r2SCAN predicts that Al17 As4 Li17 S20 Se8 (space group P4̄2m) has a unit cell volume of 1360 Å³ and a number of atoms in the cell of 66.